Computed values

GGA-PBEsol run on Nb2Co3Ge [P6_3/mmc, no. 194] finished: volume of the unit cell (Z = 2) = 153.1 Å³